Calculated properties

Ni1 Ru1 Zr2 [P4/mmm] by DFT-r2SCAN => states at the Fermi level 0.51 per eV per atom